Cs3Dy3HfS8 (space group R-3m); r2SCAN+rVV10 shifted to the HSE06 gap (remark: 4f levels left out); calculated onset above band gap 0.65 eV; onset of direct absorption at 10 per μm 3.70 eV; direct absorption at 589 nm 0.00 per μm; efficiency of an ideal solar cell 0.5 μm thick by direct absorption 2.0 %
Na2PmYTe4 (space group P2/m); r2SCAN+rVV10 shifted to the HSE06 gap (remark: 4f levels left out); calculated onset above band gap 0.99 eV; onset of direct absorption at 10 per μm 2.83 eV; direct absorption at 589 nm 0.12 per μm; efficiency of an ideal solar cell 0.5 μm thick by direct absorption 8.0 %
PbSnIBr3 (space group Cmcm); r2SCAN shifted to the HSE06 gap with spin–orbit coupling; calculated onset above band gap 0.28 eV; onset of direct absorption at 10 per μm 2.97 eV; direct absorption at 589 nm 0.77 per μm; efficiency of an ideal solar cell 0.5 μm thick by direct absorption 17.6 %
NaV5Se8 (space group Cm); r2SCAN shifted to the HSE06 gap; calculated onset above band gap 0.08 eV; onset of direct absorption at 10 per μm 1.21 eV; direct absorption at 589 nm 28 per μm; efficiency of an ideal solar cell 0.5 μm thick by direct absorption 27.3 %
HfNb4S8 (space group P63/mmc); r2SCAN shifted to the HSE06 gap; calculated onset above band gap 0.50 eV; onset of direct absorption at 10 per μm 1.49 eV; direct absorption at 589 nm 33 per μm; efficiency of an ideal solar cell 0.5 μm thick by direct absorption 6.1 %
Na6OsO6 (space group R-3); r2SCAN shifted to the HSE06 gap; calculated onset above band gap 0.02 eV; onset of direct absorption at 10 per μm 1.51 eV; direct absorption at 589 nm 0.00 per μm
Th3AmO8 (space group R-3m); r2SCAN shifted to the HSE06 gap; calculated onset above band gap 0.47 eV; onset of direct absorption at 10 per μm 5.33 eV; direct absorption at 589 nm 0.00 per μm; efficiency of an ideal solar cell 0.5 μm thick by direct absorption 4.5 %
NiMnO(BO3) (space group Pc); r2SCAN+U shifted to the HSE06 gap; calculated onset above band gap 0.33 eV; direct absorption at 589 nm 0.00 per μm; efficiency of an ideal solar cell 0.5 μm thick by direct absorption 12.6 %